{"formula": "orthorhombic F3Y", "case": "Cu(i) migration, charge state +2, unpaired electrons: 1", "xc": "RPA+ on r2SCAN's orbitals", "remark": "this method missed its lab check", "migration barrier along [0 1 0] [eV]": 1.82}